Simulation summary

When Mn2Fe21B6 in Fm-3m is calculated with DFT-r2SCAN, the energy above hull (E_hull) is 52 meV/atom, the atomization energy per atom is 5.00 eV atom⁻¹, the DOS(EF) is 0.69 per eV per atom, the band-structure Sommerfeld coefficient γ_band is 47.3 mJ/(mol K²) and the calculated density is 7.35 g/cm^3.
We ran r2SCAN+rVV10 on Nb2IrS6 in C2/m, no. 12 and found that its energy above hull (E_hull) is 71 meV/atom, its atomization energy per atom is 5.34 eV atom⁻¹, its DOS(EF) is 0.16 per eV per atom, its band-structure Sommerfeld coefficient γ_band is 3.33 mJ/(mol K²), its calculated density is 5.38 g/cm^3 and its E_form (SOC) is -0.941 eV atom⁻¹.
When Hf2TiN3 in I4/mmm, no. 139 is calculated with PBEsol+DMFT, the electronic heat capacity coefficient is 5.892 mJ/(mol K²).
We ran PBEsol+DMFT on CaNiO3(1 0 0) in I4/mcm, no. 140 (7.6 Å thin film) and found that its electronic heat capacity coefficient is 4.970 mJ/(mol K²).
We ran DFT-r2SCAN on Sc2ZrRh3Ge3 in Amm2, no. 38 and found that its energy above hull (E_hull) is 3 meV/atom, its atomization energy per atom is 5.67 eV atom⁻¹, its DOS(EF) is 0.49 per eV per atom, its band-structure Sommerfeld coefficient γ_band is 10.35 mJ/(mol K²) and its calculated density is 7.92 g/cm^3.
We ran DFT-r2SCAN on Y3ScAu2 in Pmc21, no. 26 and found that its energy above hull (E_hull) is 47 meV/atom, its atomization energy per atom is 4.55 eV atom⁻¹, its DOS(EF) is 0.87 per eV per atom, its band-structure Sommerfeld coefficient γ_band is 12.30 mJ/(mol K²), its calculated density is 7.75 g/cm^3 and its E_form (SOC) is -0.711 eV atom⁻¹.
When Ti3GaC2 MAX phase is calculated with DFT-r2SCAN, the Cp(300 K) is 115.2 J/(mol K), the specific heat (300 K) is 0.486 J g⁻¹ K⁻¹ and the electronic part of the specific heat is 1.2 J/(mol K).
When Nb12Pt3In in Pmmm, no. 47 is calculated with DFT-r2SCAN, the energy above hull (E_hull) is 14 meV/atom, the atomization energy per atom is 6.40 eV atom⁻¹, the DOS(EF) is 1.17 per eV per atom, the band-structure Sommerfeld coefficient γ_band is 44.0 mJ/(mol K²), the calculated density is 10.69 g/cm^3 and the E_form (SOC) is -0.368 eV atom⁻¹.